We ran PBEsol+DMFT on Rh2Ta (Immm, #71) (lattice fixed to that of TaPt2) and found that its largest lasting moment of a d shell in the paramagnet is 0.100 μB, its largest instantaneous moment of a d shell is 1.264 μB and its mass enhancement of the quasiparticles is 1.141.

We ran r2SCAN+rVV10 with HSE06 band edges on P63/mmc titanium(0001)/Pbcn calcium metaborate (101) (remark: this method failed a lab check: a barrier's change between two metals on one substrate) and found that its electron barrier is 1.90 eV and its hole barrier is 5.32 eV.

We ran r2SCAN+rVV10 on As3In2K2 (P21/c, #14) and found that its energy above hull is 0.0 meV/atom, its cohesive energy is 2.90 eV/atom and its density is 4.37 g/cm³.

When K2TaWO6 (Fm-3m) is calculated with r2SCAN, from the optical spectrum, the plasma energy of the free electrons is 4.09 eV.